DFT results

Q: What does r²SCAN+U+rVV10 give for AgMnCl5 in Cc, No. 9?
A: The energy above hull is 37 meV/atom and the density is 3.45 g/cm³.

Q: What does r²SCAN give for Sr4RuO6 in R-3c, No. 167?
A: The energy above hull is 0.0 meV/atom, the cohesive energy is 5.36 eV/atom and the density is 5.59 g/cm³.

Q: What does r²SCAN+U give for Ba5AlMo2O11 in Pnma, No. 62?
A: The energy above hull is 13 meV/atom and the density is 5.82 g/cm³.

Q: What does r²SCAN give for K3Lu(BO3)2 in Pnnm, No. 58?
A: The energy above hull is 0.0 meV/atom, the cohesive energy is 5.72 eV/atom and the density is 3.97 g/cm³.

Task: estimate the r²SCAN+rVV10 result for CmS2Br2 in C2/m, No. 12.
Answer: energy above hull 98 meV/atom, cohesive energy 4.04 eV/atom, density 4.57 g/cm³, net moment 0.00 μB per formula unit and formation energy with spin-orbit coupling -1.371 eV/atom

Q: What does r²SCAN give for KHgP3O9 in P212121?
A: The energy above hull is 0.0 meV/atom, the cohesive energy is 4.76 eV/atom, the density is 4.03 g/cm³ and the formation energy with spin-orbit coupling is -2.107 eV/atom.

Task: estimate the r²SCAN+rVV10 result for Cd3SnBr8 in R-3m, No. 166.
Answer: energy above hull 26 meV/atom, cohesive energy 2.58 eV/atom, density 5.03 g/cm³ and formation energy with spin-orbit coupling -0.962 eV/atom

Q: What does r²SCAN give for Ca2P2O7 in C2/m, No. 12?
A: The energy above hull is 21 meV/atom, the cohesive energy is 5.78 eV/atom and the density is 2.94 g/cm³.
In experiments on Ca2P2O7 (phase not stated), the density is 3.09 g/cm³ (288 to 298 K).

Q: What does r²SCAN+U give for LiMgMoF6 in P-31c?
A: The energy above hull is 20 meV/atom and the density is 3.99 g/cm³.

Q: What does r²SCAN+rVV10 give for CuSn2TeS3 in R-3m, No. 166?
A: The energy above hull is 51 meV/atom, the cohesive energy is 3.63 eV/atom, the density is 5.17 g/cm³ and the formation energy with spin-orbit coupling is -0.365 eV/atom.

Task: estimate the r²SCAN+rVV10 result for Cs2HfI6 in Fm-3m, No. 225.
Answer: energy above hull 0.0 meV/atom, cohesive energy 3.34 eV/atom, density 5.16 g/cm³ and formation energy with spin-orbit coupling -1.444 eV/atom

Task: estimate the r²SCAN result for Nd3OsO7 in Cmcm, No. 63 (remark: 4f levels left out).
Answer: energy above hull 0.0 meV/atom, density 7.91 g/cm³, net moment without 4f moments 0.00 μB per formula unit and formation energy with spin-orbit coupling -2.919 eV/atom

Task: estimate the r²SCAN+rVV10 result for K2PaSb2Se6 in C2/m, No. 12.
Answer: energy above hull 39 meV/atom, cohesive energy 3.80 eV/atom, density 4.91 g/cm³ and formation energy with spin-orbit coupling -1.017 eV/atom

Task: estimate the r²SCAN+U+rVV10 result for KTiCl3 in P1, No. 1.
Answer: energy above hull 10 meV/atom and density 2.48 g/cm³

Q: What does r²SCAN+rVV10 give for C15H15BrO3 in P2_1, No. 4?
A: The energy above hull is 192 meV/atom, the cohesive energy is 4.93 eV/atom and the density is 1.65 g/cm³.

Q: What does r²SCAN+rVV10 give for SrMgSnCl6 in P4_2nm, No. 102?
A: The energy above hull is 78 meV/atom, the cohesive energy is 3.73 eV/atom, the density is 2.89 g/cm³ and the formation energy with spin-orbit coupling is -2.046 eV/atom.

Task: estimate the r²SCAN+rVV10 result for Tl2RuCl6 in I4/mmm.
Answer: energy above hull 0.0 meV/atom, cohesive energy 3.21 eV/atom, density 5.31 g/cm³ and formation energy with spin-orbit coupling -1.026 eV/atom

Task: estimate the r²SCAN result for scheelite-type YVO4.
Answer: energy above hull 24 meV/atom, cohesive energy 6.63 eV/atom and density 4.78 g/cm³
In experiments on YVO4 (I41/amd), the density is 4.22 g/cm³ (298 K).

Q: What does r²SCAN give for K4NpTa3O12 in Im-3m, No. 229?
A: The energy above hull is 36 meV/atom, the cohesive energy is 6.20 eV/atom, the density is 6.98 g/cm³ and the formation energy with spin-orbit coupling is -2.920 eV/atom.

Task: estimate the r²SCAN+U+rVV10 result for RbMnVI6 in C2, No. 5.
Answer: energy above hull 54 meV/atom, density 4.28 g/cm³ and formation energy with spin-orbit coupling -0.864 eV/atom

Q: What does r²SCAN+rVV10 give for NaSrBiCl6 in P-31c, No. 163?
A: The energy above hull is 38 meV/atom, the cohesive energy is 3.46 eV/atom, the density is 3.37 g/cm³ and the formation energy with spin-orbit coupling is -1.914 eV/atom.

Q: What does r²SCAN+rVV10 give for C12H15NO2 in P2_1, No. 4?
A: The energy above hull is 141 meV/atom, the cohesive energy is 4.81 eV/atom and the density is 1.40 g/cm³.

Q: What does r²SCAN give for YSiSe3 in P2_1/c, No. 14?
A: The energy above hull is 28 meV/atom, the cohesive energy is 4.58 eV/atom and the density is 4.79 g/cm³.

Q: What does r²SCAN+rVV10 give for Al2SnTe in I-42d, No. 122?
A: The energy above hull is 82 meV/atom, the cohesive energy is 3.50 eV/atom, the density is 4.15 g/cm³ and the formation energy with spin-orbit coupling is -0.135 eV/atom.